r²SCAN with HSE06 band edges run on rhombohedral ScEr3K4O8 (R-3m), substitutional Zr impurity at the Er site, defect formation energy minimized over growth conditions (remark: further charges may be stable) finished: formation energy (EF = Eg/2) = -1.20 eV
DFT-r2SCAN run on tetragonal CuRu2NbTa2 (110) surface (P4mm), slab thickness = 6.4 Å finished: E_vac − EF = 4.41 eV
DFT-HSE06 run on tetragonal WVNb2 (P4/mmm) finished: elastic constant C44 = -10.20 GPa
DFT-PBEsol run on hexagonal Fe2ScGe (P63/mmc) finished: ΔEf = -0.25 eV atom⁻¹